Calculated properties

Within PBEsol+D3, BrCl₂Rb₃ (P-3m1) is found to have a shear modulus (Hill average) of 7.30 GPa, a Young's modulus (Hill average) of 18.81 GPa, an elastic constant C11 of 24.23 GPa, an elastic constant C12 of 8.39 GPa and an elastic constant C13 of 12.06 GPa.
AuCs₂CuSeTe (P1) was studied in PET-OMAD-S (machine-learned potential), where its shear modulus (Hill average) equals 6.58 GPa, its Young's modulus (Hill average) equals 17.10 GPa, its Poisson's ratio (Hill average) equals 0.300, its longitudinal speed of sound in a polycrystal equals 2.110 km/s, its transverse speed of sound in a polycrystal equals 1.128 km/s and its elastic Debye temperature equals 110.4 K.
ilmenite CdO₃Sn was studied in PET-OMAD-S (machine-learned potential), where its shear modulus (Hill average) equals 41.25 GPa, its Young's modulus (Hill average) equals 112.6 GPa, its elastic constant C11 equals 247.9 GPa, its elastic constant C12 equals 134.7 GPa, its elastic constant C13 equals 93.26 GPa and its elastic constant C33 equals 161.3 GPa.
Cs2GaCl5 (I4mm) was studied in PET-OMAD-S (machine-learned potential), where its shear modulus (Hill average) equals 4.97 GPa, its Young's modulus (Hill average) equals 12.94 GPa, its elastic constant C11 equals 15.75 GPa, its elastic constant C12 equals 6.65 GPa, its elastic constant C13 equals 9.03 GPa and its elastic constant C33 equals 17.31 GPa.
Ca₂SiZn₃ (R-3m) was studied in MACE-MPA-0 (machine-learned potential), where its shear modulus (Hill average) equals 35.27 GPa, its Young's modulus (Hill average) equals 89.00 GPa, its elastic constant C11 equals 115.8 GPa, its elastic constant C12 equals 40.23 GPa, its elastic constant C13 equals 40.40 GPa and its elastic constant C33 equals 90.06 GPa.
Within MACE-MPA-0 (machine-learned potential), Mn7Fe (Fm-3m) is found to have a shear modulus (Hill average) of 61.53 GPa, a Young's modulus (Hill average) of 159.4 GPa, an elastic constant C11 of 164.6 GPa, an elastic constant C12 of 112.2 GPa, an elastic constant C44 of 107.7 GPa and a Poisson's ratio (Hill average) of 0.295.
Cu3Hg2In3Te8 (P-4) was studied in DFT-PBEsol, where its shear modulus (Hill average) equals 18.26 GPa, its Young's modulus (Hill average) equals 48.65 GPa, its elastic constant C11 equals 63.17 GPa, its elastic constant C12 equals 41.07 GPa, its elastic constant C13 equals 40.70 GPa and its elastic constant C33 equals 63.77 GPa.
Within PET-OMat-S (machine-learned potential), chalcopyrite AgTe₂Tl (using the AgInTe₂ cell parameters) is found to have a shear modulus (Hill average) of 11.15 GPa, a Young's modulus (Hill average) of 30.51 GPa, an elastic constant C11 of 46.93 GPa, an elastic constant C12 of 34.57 GPa, an elastic constant C13 of 34.77 GPa and an elastic constant C33 of 46.14 GPa.
Li2Se2AsPS2 (Pm) (1 + 1 superlattice) was studied in DFT (LDA), where its shear modulus (Hill average) equals 26.13 GPa, its Young's modulus (Hill average) equals 64.82 GPa, its Poisson's ratio (Hill average) equals 0.241, its longitudinal speed of sound in a polycrystal equals 4.458 km/s, its transverse speed of sound in a polycrystal equals 2.606 km/s and its elastic Debye temperature equals 325.6 K.
C₇H₆N₄Te₃ (P-1) was studied in rVV10, where its shear modulus (Hill average) equals 4.12 GPa, its Young's modulus (Hill average) equals 11.11 GPa and its Poisson's ratio (Hill average) equals 0.350.
Within PET-MAD-S 1.6 (machine-learned potential), TaTcIrAl (P-43m) is found to have a shear modulus (Hill average) of 118.4 GPa, a Young's modulus (Hill average) of 300.2 GPa, a highest zone-centre vibration of the computed cell of 337.5 cm⁻¹, an energy relative to the F-43m order of 20.12 meV/atom, a Poisson's ratio (Hill average) of 0.267 and a longitudinal speed of sound in a polycrystal of 5.183 km/s.
Within PET-OMAD-S (machine-learned potential), Sc3Cu2Zn3 (P-62m) is found to have a shear modulus (Hill average) of 33.99 GPa, a Young's modulus (Hill average) of 90.02 GPa, an elastic constant C11 of 130.5 GPa, an elastic constant C12 of 60.51 GPa, an elastic constant C13 of 73.65 GPa and an elastic constant C33 of 96.65 GPa.
Within MEAM (force field), FeCo3Ni8 (P-31m) is found to have a shear modulus (Hill average) of 89.96 GPa, a Young's modulus (Hill average) of 234.8 GPa, an elastic constant C11 of 328.7 GPa, an elastic constant C12 of 143.5 GPa, an elastic constant C13 of 127.2 GPa and an elastic constant C33 of 356.2 GPa.
InGa3SbAs3 (Pm) was studied in SevenNet-0 (machine-learned potential), where its shear modulus (Hill average) equals 20.28 GPa, its Young's modulus (Hill average) equals 53.28 GPa, its highest zone-centre vibration of the computed cell equals 216.0 cm⁻¹, its energy of mixing from InGa3As4 and InGa3Sb4 in the Pmm2 structure equals 9.552 meV/atom, its Poisson's ratio (Hill average) equals 0.314 and its Vickers hardness (empirical estimate) equals 3.062 GPa.
La2Zn2Cu (C2/m) was studied in PET-OMat-S (machine-learned potential), where its shear modulus (Hill average) equals 11.58 GPa, its Young's modulus (Hill average) equals 32.22 GPa, its Poisson's ratio (Hill average) equals 0.392, its longitudinal speed of sound in a polycrystal equals 3.131 km/s, its transverse speed of sound in a polycrystal equals 1.320 km/s and its elastic Debye temperature equals 154.9 K.
Within MACE-MPA-0+D3(BJ) (machine-learned potential), Bi₂CaO₈Sn (Immm) is found to have a shear modulus (Hill average) of 43.76 GPa, a Young's modulus (Hill average) of 116.1 GPa, a highest zone-centre vibration of the computed cell of 646.7 cm⁻¹, an energy relative to the Cmmm order of 32.53 meV/atom, a Poisson's ratio (Hill average) of 0.327 and a longitudinal speed of sound in a polycrystal of 4.989 km/s.
Within MEAM (force field), CrMn₃ (Pm-3m) is found to have a shear modulus (Hill average) of 40.53 GPa, a Young's modulus (Hill average) of 111.3 GPa, an elastic constant C11 of 180.2 GPa, an elastic constant C12 of 130.2 GPa, an elastic constant C44 of 56.01 GPa and a Poisson's ratio (Hill average) of 0.374.
Within PET-OMat-S (machine-learned potential), GaAl6P2As5 (R3m) is found to have a shear modulus (Hill average) of 41.13 GPa, a Young's modulus (Hill average) of 103.2 GPa, an elastic constant C11 of 132.1 GPa, an elastic constant C12 of 43.41 GPa, an elastic constant C13 of 34.54 GPa and an elastic constant C33 of 142.5 GPa.
AsLa₃P (C2/m) was studied in MACE-MPA-0 (machine-learned potential), where its shear modulus (Hill average) equals 14.90 GPa, its Young's modulus (Hill average) equals 39.19 GPa, its highest zone-centre vibration of the computed cell equals 244.2 cm⁻¹, its energy of mixing from La3P2 and La3As2 in the P-3m1 structure equals 1.529 meV/atom, its Poisson's ratio (Hill average) equals 0.315 and its longitudinal speed of sound in a polycrystal equals 3.239 km/s.
MgAuIn (F-43m) was studied in SevenNet-l3i5 (machine-learned potential), where its shear modulus (Hill average) equals 12.33 GPa, its Young's modulus (Hill average) equals 34.60 GPa, its elastic constant C11 equals 74.54 GPa, its elastic constant C12 equals 52.03 GPa, its elastic constant C44 equals 13.10 GPa and its Poisson's ratio (Hill average) equals 0.403.
BiGa₂Sb (P-4m2) was studied in DFT-PBEsol, where its shear modulus (Hill average) equals 24.57 GPa, its Young's modulus (Hill average) equals 62.67 GPa, its elastic constant C11 equals 83.12 GPa, its elastic constant C12 equals 21.64 GPa, its elastic constant C13 equals 34.79 GPa and its elastic constant C33 equals 69.54 GPa.
Within CHGNet 0.3.0 (machine-learned potential), Cl₃FFeTl₂ (Immm) (remark: not the ground state) is found to have a shear modulus (Hill average) of 4.71 GPa, a Young's modulus (Hill average) of 12.78 GPa, a Poisson's ratio (Hill average) of 0.356, a longitudinal speed of sound in a polycrystal of 1.986 km/s, a transverse speed of sound in a polycrystal of 0.940 km/s and an elastic Debye temperature of 106.0 K.
Au₅Ta (C2/m) was studied in EAM (force field) (remark: doubtful: it relaxed to a cell whose proportions differ from the given one's by over 8%), where its shear modulus (Hill average) equals 16.80 GPa, its Young's modulus (Hill average) equals 48.55 GPa, its Poisson's ratio (Hill average) equals 0.445, its longitudinal speed of sound in a polycrystal equals 3.027 km/s, its transverse speed of sound in a polycrystal equals 0.953 km/s and its elastic Debye temperature equals 124.6 K.
Within EAM (force field), Fe₃Pd₂Pt (Pmmm) is found to have a shear modulus (Hill average) of 57.40 GPa, a Young's modulus (Hill average) of 155.8 GPa, a Poisson's ratio (Hill average) of 0.357, a longitudinal speed of sound in a polycrystal of 4.615 km/s, a transverse speed of sound in a polycrystal of 2.177 km/s and an elastic Debye temperature of 309.0 K.
Within Stillinger-Weber (force field), Cd2SeS (P3m1) (3 + 3 superlattice) is found to have a shear modulus (Hill average) of 35.91 GPa, a Young's modulus (Hill average) of 89.09 GPa, a Poisson's ratio (Hill average) of 0.240, a longitudinal speed of sound in a polycrystal of 4.447 km/s, a transverse speed of sound in a polycrystal of 2.599 km/s and an elastic Debye temperature of 288.8 K.
Within PET-OMat-S (machine-learned potential), FeIn2Si (P63/mmc) (remark: doubtful: it relaxed to a cell whose proportions differ from the given one's by over 8%) is found to have a shear modulus (Hill average) of 29.60 GPa, a Young's modulus (Hill average) of 80.22 GPa, an elastic constant C11 of 179.6 GPa, an elastic constant C12 of 109.8 GPa, an elastic constant C13 of 75.59 GPa and an elastic constant C33 of 77.84 GPa.
Within SevenNet-0 (machine-learned potential), LiBa2RuO6 (I4/mmm) (on the lattice of LiSr2RuO6) is found to have a shear modulus (Hill average) of 53.81 GPa, a Young's modulus (Hill average) of 144.9 GPa, a Poisson's ratio (Hill average) of 0.347, a longitudinal speed of sound in a polycrystal of 5.946 km/s, a transverse speed of sound in a polycrystal of 2.881 km/s and an elastic Debye temperature of 418.1 K.
Within PET-OMat-S (machine-learned potential), Hg₃Mn₅S₈ (P3m1) (remark: not the ground state) is found to have a shear modulus (Hill average) of 16.48 GPa, a Young's modulus (Hill average) of 45.05 GPa, an elastic constant C11 of 78.18 GPa, an elastic constant C12 of 46.83 GPa, an elastic constant C13 of 42.07 GPa and an elastic constant C33 of 89.73 GPa.
Mo₃NiRh₄ (Cmm2) was studied in PET-OMat-S (machine-learned potential), where its shear modulus (Hill average) equals 94.90 GPa, its Young's modulus (Hill average) equals 250.7 GPa, its Poisson's ratio (Hill average) equals 0.321, its longitudinal speed of sound in a polycrystal equals 5.719 km/s, its transverse speed of sound in a polycrystal equals 2.939 km/s and its elastic Debye temperature equals 403.5 K.
Nb₂O₁₂Y₅ (C2/m) was studied in MACE-MPA-0 (machine-learned potential), where its shear modulus (Hill average) equals 59.85 GPa, its Young's modulus (Hill average) equals 158.3 GPa, its Poisson's ratio (Hill average) equals 0.323, its longitudinal speed of sound in a polycrystal equals 6.606 km/s, its transverse speed of sound in a polycrystal equals 3.381 km/s and its elastic Debye temperature equals 471.0 K.
Within PET-OMAD-S+D3(BJ) (machine-learned potential), BeCd2ZnS4 (R3m) is found to have a shear modulus (Hill average) of 23.41 GPa, a Young's modulus (Hill average) of 63.40 GPa, an elastic constant C11 of 99.24 GPa, an elastic constant C12 of 51.02 GPa, an elastic constant C13 of 52.59 GPa and an elastic constant C33 of 153.8 GPa.
Within PET-OMat-S (machine-learned potential), CoIn₄IrSr₂ (Amm2) is found to have a shear modulus (Hill average) of 22.78 GPa, a Young's modulus (Hill average) of 58.90 GPa, a highest zone-centre vibration of the computed cell of 158.7 cm⁻¹, an energy of mixing from SrIrIn2 and SrCoIn2 in the Cmcm structure of 7.129 meV/atom, a Poisson's ratio (Hill average) of 0.293 and a longitudinal speed of sound in a polycrystal of 3.215 km/s.